According to r2SCAN + spin-orbit coupling, Ga2AlAsTe3 in Cm, No. 8 (remark: The undoped crystal's own electrons and holes change the coefficient by 10 μV/K or more up to 10¹⁹ per cm³ at 600 K and up to 10¹⁹ at 900 K, and the second set's often at heavier doping and lower temperature too. Those values, of which some even have their sign reversed, hang on the gap, and on giving electrons and holes the same relaxation time. r2SCAN usually makes a gap too narrow. HSE06 gives these bands a gap of 0.75 eV) has a Seebeck coefficient along the most conductive principal axis at room temperature without doping of 241 μV K⁻¹, a Seebeck coefficient along the most conductive principal axis at 600 K without doping of 113 μV K⁻¹, a Seebeck coefficient along the most conductive principal axis at 900 K without doping of 69 μV K⁻¹, an intrinsic Seebeck coefficient along the second most conductive axis at room temperature of -579 μV K⁻¹, an intrinsic Seebeck coefficient along the second most conductive axis at 600 K of -398 μV K⁻¹ and an intrinsic Seebeck coefficient along the second most conductive axis at 900 K of -334 μV K⁻¹. At the HSE06 + spin-orbit coupling level, AgTaS3 in Cmcm, No. 63 shows an intrinsic Seebeck coefficient along the c axis at room temperature of 281 μV K⁻¹, an intrinsic Seebeck coefficient along the c axis at 600 K of 183 μV K⁻¹ and an intrinsic Seebeck coefficient along the c axis at 900 K of 152 μV K⁻¹.